Formula; Space group; Theory; Result
CoPtZn2; P4/mmm; r²SCAN; "conventional cell volume (Z = 1) 53.24 Å³; volume per atom 13.31 Å³"
La2MgScNi4Ga4; C2/m; HSE; conventional cell volume (24 atoms) 440.4 Å³
HfBi2Sb; Cmc21, No. 36; PET-OMat-S (machine-learned potential); "conventional cell volume 435.2 Å³; number of formula units Z 4"
Ta3NbAsSb3; Cm, No. 8; PET-OMAD-S (machine-learned potential); "conventional cell volume 316.7 Å³; number of atoms in the cell 16"